First-principles data

Q: What does r2SCAN+U give for quadruple perovskite Cu3Mn4O12Y?
A: The log moment slope with log volume is 0.75 and the hydrostatic bulk modulus is 220 GPa.

Q: What does DFT (r2SCAN) give for Al2MnTi5 (space group #139)?
A: The log moment slope with log volume is 5.17 and the hydrostatic bulk modulus is 98.1 GPa.

Q: What does DFT (r2SCAN) give for MnCoIrGe (space group F-43m)?
A: The log moment slope with log volume is 0.36 and the hydrostatic bulk modulus is 215 GPa.

Q: What does DFT (r2SCAN) give for NPdVZr2 (space group #123)?
A: The log moment slope with log volume is 1.38 and the hydrostatic bulk modulus is 175 GPa.

Task: estimate the DFT (r2SCAN) result for Cr4HfSc (space group #22).
Answer: log moment slope with log volume 1.65 and hydrostatic bulk modulus 58.8 GPa

Task: estimate the DFT (r2SCAN) result for NbMn2 (space group Fd-3m).
Answer: log moment slope with log volume 1.67 and hydrostatic bulk modulus 103 GPa

Q: What does DFT (r2SCAN) give for PdPt4Ag (space group P4/mmm)?
A: The log moment slope with log volume is 22.8 and the hydrostatic bulk modulus is 212 GPa.

Q: What does r2SCAN+U give for Ag3F8Mn (space group #21)?
A: The log moment slope with log volume is -0.06 and the hydrostatic bulk modulus is 21.4 GPa.